Q: What does LDA give for NaLiNiO2 (P3m1) (remark: another spin order may be lower)?
A: The net magnetisation per formula unit is 1.99 μB.